GGA-PBEsol gives Sn4Ge4SeSTe6 [P-1] a cell volume of 430.2 Å³, a number of formula units Z of 1 and a volume per atom of 26.89 Å³.

r²SCAN predicts that SrLaTi2O5F [Pmc21] has a cell volume of 251.8 Å³ and a number of atoms in the cell of 20.

MACE-MPA-0 (machine-learned potential) gives CsRb2K2LiBi2 [R-3m] a cell volume (hexagonal axes) of 1033 Å³, a number of formula units Z of 3 and a volume per atom of 43.03 Å³.

vdW-DF-C09 predicts that Zn2HgP6F6 [C2/m] has a cell volume of 464.5 Å³ and a number of atoms in the cell of 30.

HSE gives TiCr2Pt9 [P4/mmm] a cell volume of 178.7 Å³, a number of formula units Z of 1 and a volume per atom of 14.90 Å³.

revPBE+D3 predicts that Ba4Ga4SnSe12 [P-421c] has a cell volume (42 atoms) of 1186 Å³.

r²SCAN gives Mn8N [P42/mnm] a cell volume of 245.0 Å³ and a number of atoms in the cell of 18.

GGA-PBE gives CsBiGeS4 [P21/c] a cell volume of 860.4 Å³ and a number of formula units Z of 4.